Calculated properties

Within r2SCAN, tetragonal Pt₂Au₄Ga (space group P4/mmm) is found to have a volume of the conventional unit cell (14 atoms) of 229.0 Å³.